formula & symmetry & functional & result & observed \\
\hline
platinum copper boride Pt$_5$Cu$_5$B$_2$ & #216 & r²SCAN & E above hull 11 meV/atom; E$_{coh}$ per atom 5.23 eV atom⁻¹; N(E$_F$) 0.32 per eV per atom; unrenormalised electronic heat capacity coefficient 9.1 mJ/(mol K²); mass density 14.71 g cm⁻³; formation energy E$_f$ calculated with spin–orbit coupling (SOC) -0.194 eV atom⁻¹ & - \\
intermetallic TiVAl$_6$ & #123 & r²SCAN & E above hull 8 meV/atom; E$_{coh}$ per atom 4.24 eV atom⁻¹; N(E$_F$) 0.32 per eV per atom; unrenormalised electronic heat capacity coefficient 6.00 mJ/(mol K²); mass density 3.60 g cm⁻³ & - \\
NaPbCu2Cl6 & P1 & r2SCAN+rVV10 & E above hull 39 meV/atom; E$_{coh}$ per atom 3.24 eV atom⁻¹; N(E$_F$) 0.14 per eV per atom; unrenormalised electronic heat capacity coefficient 3.2 mJ/(mol K²); mass density 4.27 g cm⁻³; formation energy E$_f$ calculated with spin–orbit coupling (SOC) -1.173 eV atom⁻¹ & - \\
intermetallic Y$_3$CoAg$_2$ & #65 & r²SCAN & E above hull 14 meV/atom; E$_{coh}$ per atom 4.04 eV atom⁻¹; N(E$_F$) 0.61 per eV per atom; unrenormalised electronic heat capacity coefficient 8.70 mJ/(mol K²); mass density 6.67 g cm⁻³ & - \\
intermetallic PdAgAuAl & #99 & r²SCAN & E above hull 60 meV/atom; E$_{coh}$ per atom 3.94 eV atom⁻¹; N(E$_F$) 0.28 per eV per atom; unrenormalised electronic heat capacity coefficient 2.64 mJ/(mol K²); mass density 11.46 g cm⁻³; formation energy E$_f$ calculated with spin–orbit coupling (SOC) -0.447 eV atom⁻¹ & - \\
intermetallic Ag$_4$Au$_2$Ga & #2 & r²SCAN & E above hull 50 meV/atom; E$_{coh}$ per atom 3.07 eV atom⁻¹; N(E$_F$) 0.29 per eV per atom; unrenormalised electronic heat capacity coefficient 4.76 mJ/(mol K²); mass density 12.35 g cm⁻³; formation energy E$_f$ calculated with spin–orbit coupling (SOC) -0.048 eV atom⁻¹ & - \\
Yb3Ag2 & P4/mbm & r²SCAN & E above hull 0.0 meV/atom; E$_{coh}$ per atom 2.67 eV atom⁻¹; N(E$_F$) 0.98 per eV per atom; unrenormalised electronic heat capacity coefficient 11.55 mJ/(mol K²); mass density 9.19 g cm⁻³; formation energy E$_f$ calculated with spin–orbit coupling (SOC) -0.315 eV atom⁻¹ & density = 8.56 g/cm³ (U3Si2 type, X-ray density, X-ray diffraction) \\
Sc$_4$CSe$_3$ & #65 & r²SCAN & E above hull 19 meV/atom; E$_{coh}$ per atom 5.52 eV atom⁻¹; N(E$_F$) 0.36 per eV per atom; unrenormalised electronic heat capacity coefficient 6.80 mJ/(mol K²); mass density 4.82 g cm⁻³ & - \\
zirconium ruthenium nitride Zr$_4$RuN$_2$ & #63 & r²SCAN & E above hull 54 meV/atom; E$_{coh}$ per atom 6.82 eV atom⁻¹; N(E$_F$) 0.48 per eV per atom; unrenormalised electronic heat capacity coefficient 7.84 mJ/(mol K²); mass density 7.54 g cm⁻³ & - \\
Mn2ZrTe4 & C2/m & r2SCAN+rVV10 & E above hull 48 meV/atom; E$_{coh}$ per atom 4.00 eV atom⁻¹; N(E$_F$) 0.06 per eV per atom; unrenormalised electronic heat capacity coefficient 0.91 mJ/(mol K²); mass density 6.25 g cm⁻³; formation energy E$_f$ calculated with spin–orbit coupling (SOC) -0.724 eV atom⁻¹ & - \\
intermetallic Ca$_2$ZnAl$_7$ & #115 & r²SCAN & E above hull 29 meV/atom; E$_{coh}$ per atom 3.32 eV atom⁻¹; N(E$_F$) 0.22 per eV per atom; unrenormalised electronic heat capacity coefficient 5.2 mJ/(mol K²); mass density 2.70 g cm⁻³ & - \\
intermetallic Sc$_6$Rh$_5$In & #71 & r²SCAN & E above hull 71 meV/atom; E$_{coh}$ per atom 5.40 eV atom⁻¹; N(E$_F$) 0.47 per eV per atom; unrenormalised electronic heat capacity coefficient 13.3 mJ/(mol K²); mass density 7.12 g cm⁻³ & - \\
IrTe2S6 & C2/m & r2SCAN+rVV10 & E above hull 82 meV/atom; E$_{coh}$ per atom 3.56 eV atom⁻¹; N(E$_F$) 0.20 per eV per atom; unrenormalised electronic heat capacity coefficient 4.23 mJ/(mol K²); mass density 5.18 g cm⁻³; formation energy E$_f$ calculated with spin–orbit coupling (SOC) -0.100 eV atom⁻¹ & - \\
Ag$_2$CuAsSe$_4$ & #82 & r2SCAN+rVV10 & E above hull 35 meV/atom; E$_{coh}$ per atom 3.15 eV atom⁻¹; N(E$_F$) 0.01 per eV per atom; unrenormalised electronic heat capacity coefficient 0.16 mJ/(mol K²); mass density 5.82 g cm⁻³ & - \\
Sr5PdAg2 & Pbam & r²SCAN & E above hull 28 meV/atom; E$_{coh}$ per atom 2.65 eV atom⁻¹; N(E$_F$) 0.64 per eV per atom; unrenormalised electronic heat capacity coefficient 12.08 mJ/(mol K²); mass density 4.46 g cm⁻³ & - \\
intermetallic Sr$_2$PdPt$_3$Bi$_4$ & #115 & r2SCAN+rVV10 & E above hull 29 meV/atom; E$_{coh}$ per atom 4.30 eV atom⁻¹; N(E$_F$) 0.49 per eV per atom; unrenormalised electronic heat capacity coefficient 11.6 mJ/(mol K²); mass density 11.2 g cm⁻³; formation energy E$_f$ calculated with spin–orbit coupling (SOC) -0.532 eV atom⁻¹ & - \\